tetragonal BaSrHf₂O₆ (P4/mmm)
functional: PET-OMat-S+D3(BJ) (machine-learned potential)
volume of the conventional unit cell: 142.6 Å³
number of formula units Z: 1

CuAu-I ordered InGaAs₂
functional: PET-MAD-S 1.6+D3(BJ) (machine-learned potential)
volume of the conventional unit cell: 100.7 Å³
number of formula units Z: 1
volume per atom: 25.17 Å³

monoclinic HfZr₃Ge₂Si₆ (C2)
functional: PET-OMat-S (machine-learned potential)
volume of the conventional unit cell: 408.9 Å³
number of formula units Z: 2
volume per atom: 17.04 Å³

hexagonal RuAu₃ (P-6m2)
functional: PBEsol
volume of the conventional unit cell: 64.68 Å³
number of formula units Z: 1

cubic Fe₃Co₄Ga (Im-3m)
functional: r2SCAN
volume of the conventional unit cell: 183.5 Å³
number of atoms in the cell: 16

cubic InCrSe₂ (Fd-3m)
functional: r2SCAN
volume of the conventional unit cell (Z = 16): 1418 Å³

tetragonal PuRhAsH (P4/nmm)
functional: r2SCAN
volume of the conventional unit cell (8 atoms): 121.2 Å³

monoclinic Co₂PtGe₄As₂ (P2₁/c)
functional: r2SCAN
volume of the conventional unit cell (Z = 2): 289.1 Å³